Within r2SCAN+rVV10, the manganese chromium selenide Mn₃CrSe₈ [R-3m, rhombohedral] is found to have a magnetic moment on the manganese atom of 3.25 μB and a magnetic moment on the chromium atom of 2.77 μB.